## tetragonal ZrO2
r2SCAN meta-GGA results
(s11 + s12) at T = 0 K: 1.77 1/TPa
0 K compliance matrix element S13: -0.37 1/TPa
0 K compliance matrix element S33: 3.63 1/TPa